First-principles data

With PBEsol on HSE06 bands + spin-orbit coupling, we obtain for hexagonal molybdenum ditelluride a hole drift mobility μp (∥ c, T = 300 K) of 50.42 cm2/V·s, a longitudinal hole mobility μh (along the stress, T = 300 K) of 115.9 cm2/V·s and a mean hole mobility transverse to the applied stress at 300 K of 83.16 cm2/V·s.